{"formula": "Ba4CoS5", "sg": "#62", "xc": "r²SCAN", "largest atomic moment [μB]": 2.29, "magnetisation [T]": 0.00, "lead of parallel spins over the best other order [meV per magnetic atom]": -29}
{"formula": "Ga2AlB2N5", "sg": "#44", "case": "under an applied pressure of 2 GPa", "xc": "rVV10", "lowest optical phonon at the zone centre (negative if imaginary) [cm⁻¹]": 152.3}
{"formula": "NbB (010) [Cmcm]/Bi4Te3 (01-15) [R-3m] stack", "xc": "r2SCAN+rVV10", "remark": "this method failed a lab check: work of separation", "work of separation [J/m²]": 2.79}
{"formula": "Cs2SrF4", "sg": "#139", "case": "+1% (001) biaxial strain, out-of-plane dimension fixed", "xc": "r²SCAN", "lowest optical phonon at the zone centre (negative if imaginary) [cm⁻¹]": 25.27, "mean electronic relative permittivity": 2.138, "long-wavelength refractive index (mean over directions)": 1.462, "birefringence (extraordinary less ordinary index)": 0.015}
{"formula": "4H-SiC", "case": "(As_Si–V_Si) defect complex", "xc": "HSE", "remark": "As_Si–v_Si can rearrange into a lower defect", "transition level above valence band (-1/-2) [eV]": 2.31, "transition level below conduction band (-1/-2) [eV]": 0.83, "transition level above valence band (-2/-3) [eV]": 2.74, "transition level below conduction band (-2/-3) [eV]": 0.40}
{"formula": "Li2CaI4", "sg": "C2/m", "case": "(110) surface, 13.0 Å film", "xc": "TASK", "surface electron affinity [eV]": 1.52}
{"formula": "Y3Rh2IrZn3", "sg": "#189", "xc": "r²SCAN", "electrons per atom (filled shells, Y 4d)": 2.2, "band centre from the Fermi level (filled shells, Y 4d) [eV]": -2.59, "electrons per atom (filled shells, Rh 4d)": 8.6, "band centre from the Fermi level (filled shells, Rh 4d) [eV]": -2.39, "electrons per atom (filled shells, Ir 5d)": 8.5, "band centre from the Fermi level (filled shells, Ir 5d) [eV]": -2.46}
{"formula": "anti-B-sesquioxide-type Mg3N2", "xc": "r2SCANh", "net magnetic moment [μB per atom]": 0.00}
{"formula": "Cu2MgSnTe4", "sg": "#82", "case": "point defect Sb_Sn", "xc": "r2SCAN+rVV10 with HSE06 band edges", "zero phonon line (electron capture at charge +1) [eV]": 0.39, "relaxation energy (electron capture at charge +1) [eV]": 0.09, "emission peak if radiative (electron capture at charge +1) [eV]": 0.30, "emission width at 300 K (electron capture at charge +1) [eV]": 0.16}
{"formula": "LaYC", "sg": "#59", "xc": "r2SCAN+rVV10", "field gradient Vzz (La) [×10²¹ V/m²]": -12.4, "field gradient's asymmetry (La)": 0.59, "quadrupole coupling size (La) [MHz]": 61.9, "highest NQR line (La) [MHz]": 12.8, "field gradient Vzz (Y) [×10²¹ V/m²]": -10.8, "field gradient's asymmetry (Y)": 0.11}
{"formula": "Er3GeN2", "sg": "P63/mmc", "case": "(10-10) surface", "xc": "r²SCAN", "surface energy [J/m²]": 1.25}
{"formula": "Cu4Al", "sg": "#198", "xc": "r²SCAN", "vibrational free energy (50 K) [meV/atom]": 34, "vibrational free energy (100 K) [meV/atom]": 31, "vibrational free energy (200 K) [meV/atom]": 14, "vibrational free energy (298 K) [meV/atom]": -13, "vibrational free energy (600 K) [meV/atom]": -140, "vibrational free energy (1000 K) [meV/atom]": -367}
{"formula": "La3Au4Ga7", "sg": "#12", "xc": "r²SCAN", "calculated band gap [eV]": 0.00}
{"formula": "MnCu2Al3", "sg": "#123", "xc": "r²SCAN", "calculated band gap [eV]": 0.00}
{"formula": "CeRh2B2C", "sg": "#139", "xc": "r²SCAN", "field gradient Vzz (Rh) [×10²¹ V/m²]": 17.1, "field gradient's asymmetry (Rh)": 0.00, "field gradient Vzz (B) [×10²¹ V/m²]": -1.40, "field gradient's asymmetry (B)": 0.00, "quadrupole coupling size (B) [MHz]": 1.37, "highest NQR line (B) [MHz]": 0.685}
{"formula": "MoCoIr2", "sg": "#63", "xc": "r²SCAN", "largest spin moment within a sphere [μB]": 1.60}
{"formula": "ordered Sn2Se2.5S0.5", "sg": "#10", "xc": "r2SCAN+D3(BJ)", "volume [Å³ per atom]": 25.5}
{"formula": "W2V3C5", "sg": "#187", "xc": "GGA-PBEsol", "resistivity from phonons at 300 K (in the basal plane) [μΩ cm]": 42.07, "resistivity from phonons at 300 K (along c) [μΩ cm]": 154.5, "electron-phonon coupling constant λ": 0.880, "electrons' mean free path at 300 K [nm]": 2.164}
{"formula": "M'-YTaO4", "case": "evaluated at temperature T = 300 K", "xc": "r²SCAN", "lattice thermal conductivity (a) [W/(m K)]": 7.1, "lattice thermal conductivity (b) [W/(m K)]": 4.7, "lattice thermal conductivity (c) [W/(m K)]": 7.7}
{"formula": "In0.125Al0.875N/AlN on GaN(0001)", "xc": "HSE06 with spin–orbit coupling", "remark": "this method failed a lab check: barrier for holes", "hole barrier from the first layer into the second [eV]": -0.021}
{"formula": "La4AsPTe2", "sg": "#10", "xc": "r2SCAN+rVV10", "interband ε2 (0.5 eV)": 8.5, "interband ε2 (0.75 eV)": 10, "interband ε2 (1 eV)": 5.8, "interband ε2 (1.25 eV)": 2.4, "interband ε2 (1.5 eV)": 1.3, "interband ε2 (2 eV)": 1.6}
{"formula": "Pd10Au2SeS", "sg": "I4/mmm", "xc": "M06-SX", "calculated band gap [eV]": 0.00}
{"formula": "Y3Pd2Ge3", "sg": "Cmcm", "xc": "r²SCAN", "formation energy [eV per atom]": -1.03}
{"formula": "CdBe4Te5", "sg": "#31", "xc": "r²SCAN", "formation energy [eV per atom]": -0.45}